Calculated properties

V4WO13 [Pmm2] / DFT (PBEsol) / net magnetic moment μ: 0.00 μB/atom
Rb2Br3ClF2 [R3m] / DFT (r2SCAN) / net magnetic moment μ: 0.00 μB/atom
Cs6OSe2 [P-3m1] / HSE06+D3 / net magnetic moment μ: 0.00 μB/atom
CsAgCdS2 [Cmme] / r2SCAN+rVV10 / net magnetic moment μ: 0.00 μB/atom
CrMnGaC [P63mc] / DFT (PBE) / net magnetic moment μ: 0.50 μB/atom
Ac2BiPo [P4/mmm] / DFT (r2SCAN) / net magnetic moment μ: 0.00 μB/atom
NaLa2H2S2 [R-3m] / DFT (r2SCAN) / net magnetic moment μ: 0.11 μB/atom
Cs3BiO4 [P-421c] / DFT (PBE) / net magnetic moment μ: 0.00 μB/atom